DFT results

Task: estimate the GGA-PBEsol result for Nb<sub>4</sub>Pt (C2/m).
Answer: density of states within about 0.2 eV of the Fermi energy 0.805 states/eV per atom

Q: What does r2SCAN+rVV10 give for P63/mmc BaAgSb(0001) on P63/mmc K3P(0001)?
A: The work of separation per unit area is 0.857 J/m², the shortest interfacial contact distance is 3.11 Å and the interface dipole barrier is -0.457 eV.

Q: What does r²SCAN give for CoIn (P6/mmm)?
A: The normalized volume derivative of the magnetic moment, (V/M)(dM/dV) is 0.63 and the bulk modulus is 101 GPa.

Q: What does r²SCAN give for Pd<sub>8</sub>GeTe<sub>2</sub> (C2/m)?
A: The Te 5s electron count per atom (filled states) is 1.7, the mean energy of the filled tellurium 5s states measured from the Fermi level is -12.83 eV, the Te 5p electron count per atom (filled states) is 4.0 and the mean energy of the filled tellurium 5p states measured from the Fermi level is -5.15 eV.

Q: What does DFT-LDA give for ScZrRuPt (F-43m)?
A: The density of states within about 0.2 eV of the Fermi energy is 0.721 states/eV per atom and the Fermi velocity averaged over the Fermi surface is 4.465 10⁵ m/s.

Task: estimate the r²SCAN result for Y2IrCu2 (C2/c).
Answer: V/N 19.2 A^3/atom

Q: What does r2SCAN+rVV10 shifted to the HSE06 gap give for Rb<sub>3</sub>PbSn<sub>2</sub>Cl<sub>9</sub> (P-3m1)?
A: The calculated onset–gap separation (E<sub>onset</sub> − E<sub>gap</sub>) is 0.04 eV, the direct absorption edge (α = 10 μm⁻¹) is 2.61 eV, the coefficient of direct absorption for 589 nm light is 5.1 per μm and the limiting efficiency of a 0.5-micrometre-thick solar cell based on the direct absorption spectrum is 27.7 %.

Q: What does r2SCAN+rVV10 give for Cd<sub>3</sub>Se<sub>2</sub>S (Cc) (absolute temperature 300 K)?
A: The a-axis lattice thermal conductivity of a single 100 nm grain is 2.4 W m-1 K-1, the intragrain lattice thermal conductivity along b for a grain size of 100 nm is 2.2 W m-1 K-1 and the lattice thermal conductivity along the c axis within a single 100 nm grain is 2.4 W m-1 K-1.

Task: estimate the r2SCAN+rVV10 result for PrOI(001) with a CaAg(001) overlayer.
Answer: shortest interfacial contact distance 3.35 Å and interface dipole barrier 0.18 eV

Q: What does r2SCAN + spin-orbit coupling give for BaMg<sub>2</sub>Sb<sub>2</sub> (P-3m1)?
A: The r²SCAN energy gap with spin-orbit interaction is 0.99 eV.

Task: estimate the r²SCAN result for CaSbF<sub>5</sub> (Cc).
Answer: V/N 16.6 A^3/atom

Task: estimate the HSE result for La<sub>2</sub>SnTe (C2/c).
Answer: V/N 35.0 A^3/atom

Task: estimate the r²SCAN result for K3GdSi2O7 (P63/mcm).
Answer: K 3p electron count per atom (filled states) 6.0, centroid of the occupied K 3p PDOS (E<sub>VBM</sub> = 0) -12.10 eV, Gd 5d electron count per atom (filled states) 1.2, centroid of the occupied Gd 5d PDOS (E<sub>VBM</sub> = 0) -2.67 eV, Gd 4f electron count per atom (filled states) 7.1 and centroid of the occupied Gd 4f PDOS (E<sub>VBM</sub> = 0) -1.89 eV

Q: What does r2SCAN, with independent particles give for ZnHf<sub>4</sub>Se<sub>8</sub> (Pmma)?
A: The extinction coefficient k of the film at 193 nm is 1.97, the refractive index n of the film at 193 nm is 2.28 and the absorber thickness for OD = 3 at λ = 193 nm is 53 nm.

Q: What does r²SCAN give for beta-molybdenum digermanide (I4/mmm)?
A: The absolute value of the nuclear quadrupole coupling constant of germanium is 3.24 MHz and the frequency of the uppermost Ge NQR line is 0.540 MHz.

Q: What does r²SCAN give for Na<sub>3</sub>RhTi<sub>2</sub>S<sub>6</sub> (C2/m)?
A: The closest Rh–S contact distance is 2.40 Å, the closest Ti–S contact distance is 2.43 Å and the closest Na–S contact distance is 2.76 Å.

Task: estimate the r2SCAN+U result for Ba<sub>10</sub>NiTi<sub>8</sub>NbO<sub>30</sub> (I4/mmm).
Answer: average volume of barium atoms by Bader partitioning 20.4 Å^3, average volume of nickel atoms by Bader partitioning 8.2 Å^3, average volume of titanium atoms by Bader partitioning 7.0 Å^3, average volume of niobium atoms by Bader partitioning 8.8 Å^3 and average volume of oxygen atoms by Bader partitioning 12.4 Å^3

Task: estimate the HSE06 + spin-orbit coupling result for electron carriers in Ba<sub>4</sub>SnF<sub>10</sub> (I4/m).
Answer: S (300 K, doping 1e+18 cm⁻³) -609 μV K⁻¹, S (300 K, doping 1e+19 cm⁻³) -411 μV K⁻¹, S (300 K, doping 1e+20 cm⁻³) -223 μV K⁻¹ and S (300 K, doping 1e+21 cm⁻³) -80 μV K⁻¹

Q: What does r2SCAN+rVV10 give for AlSb(100) with a Bi<sub>2</sub>OS<sub>2</sub>(001) overlayer?
A: The work of separation per unit area is 0.50 J/m² and the shortest interfacial contact distance is 2.38 Å.

Task: estimate the r²SCAN result for HfTiO<sub>4</sub> (hafnium titanate) (P2/c).
Answer: mean Hf on-site force constant 304 N/m, mean Ti on-site force constant 391 N/m and mean O on-site force constant 233 N/m

Task: estimate the rVV10 result for Ti<sub>2</sub>MoS<sub>5</sub>Se (P3m1).
Answer: V/N 19.5 A^3/atom

Task: estimate the r²SCAN result for Au<sub>3</sub>InBi (P2<sub>1</sub>/m).
Answer: unscreened Drude plasma frequency ħω_p 5.39 eV, minimum unscreened plasma energy over polarizations 5.21 eV, lowest bulk plasmon energy 10.79 eV, LSPR quality factor −ε′/ε″ (λ = 633 nm) 0.66, solar absorptance at zero transmittance 27 % and luminous transmittance of a 10 nm thick film 19 %

Task: estimate the vdW-DF3-opt1 result for CaMg<sub>2</sub>PAs (P3m1).
Answer: lowest optical-branch frequency at the BZ center (negative for an imaginary mode) 134.7 cm-1

Task: estimate the r²SCAN result for Cu<sub>2</sub>B<sub>2</sub>Se<sub>3</sub>S (C2).
Answer: elastic stiffness C46 -3.3 GPa

Task: estimate the r2SCAN+rVV10 result for K<sub>3</sub>AgMgCl<sub>6</sub> (R-3m).
Answer: V/N 28.1 A^3/atom

Task: estimate the r2SCAN+rVV10 result for BaAu<sub>2</sub>SiS<sub>4</sub> (I222) (absolute temperature 600 K).
Answer: third- to second-order force ratio F<sub>3</sub>/F<sub>2</sub> in percent at classical thermal displacements 27, four-phonon percentage of the total scattering rate of heat-carrying phonons 22 and 100 × κ<sub>C</sub>/(κ<sub>P</sub> + κ<sub>C</sub>) 15

Q: What does r2SCAN shifted to the HSE06 gap give for KRuIO<sub>6</sub> (P312)?
A: The ordinary-ray index of refraction at a wavelength of 589 nm is 2.77 and the c-axis refractive index at 589 nm is 1.89.

Q: What does r2SCAN+rVV10 give for P63/mmc WSe2(0001) on P-3m1 MgBr2(0001)?
A: The work of separation per unit area is 0.22 J/m², the shortest interfacial contact distance is 3.65 Å and the interface dipole barrier is 0.09 eV.

Task: estimate the r²SCAN result for TiSnS3Se (C2/m).
Answer: V/N 22.7 A^3/atom

Task: estimate the r²SCAN result for U<sub>2</sub>Ru<sub>2</sub>Sn (P4/mbm).
Answer: density of states at the Fermi level with spin-orbit coupling 1.20 per eV per atom

Task: estimate the r²SCAN result for CrFe5Al6 (Cmmm).
Answer: magnetic polarization J 0.00 T and degree of spin polarisation at the Fermi energy 17 %

Q: What does r²SCAN give for LuTaB4 (Immm)?
A: The density of states at the Fermi level with spin-orbit coupling is 0.11 per eV per atom and the cohesive energy including spin-orbit coupling is 6.92 eV atom⁻¹.